DFT results

| crystal | space group | method | result |
|---|---|---|---|
| InPrO3 perovskite | - | r2SCAN | unit cell volume (20 atoms) 277.4 Å³ |
| Co6TiZnC2 | P4/mmm | MACE-MPA-0 (machine-learned potential) | unit cell volume 104.0 Å³; number of formula units Z 1; volume per atom 10.40 Å³ |
| β-PbO2 | - | LDA | unit cell volume 82.97 Å³; number of formula units Z 2 |
| WFeP2 | P63/mmc | r2SCAN | unit cell volume (Z = 2) 107.5 Å³; volume per atom 13.44 Å³ |
| AlIn2ScN4 | P-42m | PBE | unit cell volume (8 atoms) 113.3 Å³ |
| NiTa | P4/nmm | HSE06 | unit cell volume (Z = 2) 56.92 Å³ |
| ZnAu2Y3 | P4/mmm | r2SCAN | unit cell volume 137.3 Å³; number of formula units Z 1 |
| KHg2 | Imma | MACE-MPA-0 (machine-learned potential) | unit cell volume (Z = 4) 413.7 Å³; volume per atom 34.47 Å³ |
| B1 BaSe | - | r2SCAN | unit cell volume 296.0 Å³; number of formula units Z 4; volume per atom 37.00 Å³ |
| Pd3Ba2P | Pmm2 | r2SCAN | unit cell volume 151.9 Å³; number of formula units Z 1 |
| Ag2Mg3La | C2/m | r2SCAN | unit cell volume 571.4 Å³; number of atoms in the cell 24 |
| InN | P-6m2 | GFN1-xTB (tight binding) | unit cell volume 30.42 Å³; number of atoms in the cell 2; volume per atom 15.21 Å³ |